Calculated properties

cubic W₆Co₁₆Ge₆Si [#225]
functional: DFT (PBE)
volume of the unit cell (116 atoms): 1414 Å³
volume per atom: 12.19 Å³

trigonal barium manganese selenide (BaMn₃Se₄) [#152]
functional: r2SCAN meta-GGA
unit cell volume (Z = 3): 666.2 Å³